{"formula": "tetragonal RbKMgH4 (rubidium potassium magnesium hydride)", "sg": "I4mm", "case": "neutral interstitial K, 63-atom cell, chemical potentials of the pure elements", "xc": "HSE", "remark": "doubtful: it includes the strain energy of another functional's geometry", "defect formation energy [eV]": 3.34}
{"formula": "monoclinic MnSb2F8", "sg": "C2/m", "xc": "r2SCAN+U+rVV10", "density-of-states mass md* for holes [m_0]": 8.2, "valence-band effective DOS at 300 K [cm^-3]": 5.9e+20, "ΔE to next VB (same spin) [eV]": 0.15}
{"formula": "monoclinic Co-Ni compound Co3Ni5", "sg": "P2/m", "xc": "PET-OMat-S (machine-learned potential)", "average volume per atom [Å^3/atom]": 10.8}
{"formula": "orthorhombic GaF3 (gallium fluoride)", "sg": "Cmcm", "case": "evaluated at temperature T = 600 K", "xc": "r²SCAN", "median MFP of heat-carrying phonons [nm]": 9.9, "median velocity of the phonons responsible for heat conduction [km/s]": 2.7, "median relaxation time τ of the heat carriers [ps]": 3.1}
{"formula": "Y2Cl3", "sg": "C2/m", "case": "(10-1) surface", "xc": "r²SCAN", "E_surf [J m-2]": 0.15}
{"formula": "cubic Mg-W-Ru compound MgWRu2", "sg": "Fm-3m", "xc": "r²SCAN", "average volume per atom [Å^3/atom]": 14.5}
{"formula": "tetragonal Sr3BN3", "sg": "P4/mmm", "xc": "r2SCAN+rVV10", "modulus of rigidity [GPa]": 20, "E [GPa]": 54}
{"formula": "monoclinic NaMn(SeO4)2", "sg": "C2/m", "xc": "r²SCAN", "density [g/cm^3]": 3.83, "formation energy ΔEcp relative to the most competing phases [meV per atom]": 54, "E_coh [eV/atom]": 3.86}